MgAs2O6 (C2/m, #12); DFT-HSE06; unit cell volume (Z = 2): 226.1 Å³
C3GeSi6 (R3m, #160); HISS; unit cell volume (hexagonal axes): 415.5 Å³; number of formula units Z: 3
CeCoNiBi2 (P4/nmm, #129); SevenNet-l3i5 (machine-learned potential); unit cell volume (Z = 2): 216.8 Å³; volume per atom: 21.68 Å³
KC6 (P6_3/mmc, #194); r²SCAN+rVV10; conventional cell volume: 168.1 Å³; number of formula units Z: 2
NaCl-type CdS; MACE-MPA-0+D3(BJ) (machine-learned potential); unit cell volume (Z = 4): 160.4 Å³; volume per atom: 20.05 Å³
Ag2ZnBr4 (P-42m); GFN1-xTB (tight binding); conventional cell volume (7 atoms): 224.6 Å³
V4AlTe8 (F-43m, #216); DFT-PBE; unit-cell volume: 1338 Å³; number of atoms in the cell: 52
SnSiO4 (I-4, #82); DFT-PBEsol; cell volume V: 214.4 Å³; number of formula units Z: 2; volume per atom: 17.87 Å³
Ba2SrWO6 (Fm-3m); PBE0; unit cell volume (40 atoms): 635.2 Å³
ZrAgAl2 (P4/mmm, #123); SCAN+rVV10; conventional cell volume: 69.19 Å³; number of formula units Z: 1
NdRh4Ga4 (P4/nmm, #129); DFT-r2SCAN; conventional cell volume: 291.1 Å³; number of atoms in the cell: 18
MnCoGe (P6_3/mmc, #194); DFT-PBEsol; unit cell volume (Z = 2): 70.38 Å³
YHf2NbO8 (I-4); r²SCAN+rVV10; cell volume (24 atoms): 275.9 Å³
MgHgZn2Te4 (Amm2, #38); PET-MAD-S 1.6 (machine-learned potential); cell volume V: 502.5 Å³; number of formula units Z: 2; volume per atom: 31.41 Å³
Cs2ZnOs(CN)6 (Fm-3m, #225); r²SCAN+rVV10; conventional cell volume: 1181 Å³; number of formula units Z: 4; volume per atom: 18.46 Å³
Cs2AgAuTe2 (Amm2, #38); HSE12s; unit cell volume: 451.0 Å³; number of formula units Z: 2